First-principles data

[r2SCAN meta-GGA] HgK (P-1): light transmittance τ_v of a 10 nm layer = 80 %, hyperbolic window width = 0.00 eV, absorptive part ε_2 of the interband dielectric function averaged from 800 to 2500 nm = 21
[r2SCAN meta-GGA] YAu2Al (R-3m): light transmittance τ_v of a 10 nm layer = 51 %, hyperbolic window width = 0.00 eV, absorptive part ε_2 of the interband dielectric function averaged from 800 to 2500 nm = 26
[r2SCAN+rVV10] Cu3Ca4Sb8 (P-4m2): light transmittance τ_v of a 10 nm layer = 57 %, hyperbolic window width = 0.00 eV, absorptive part ε_2 of the interband dielectric function averaged from 800 to 2500 nm = 27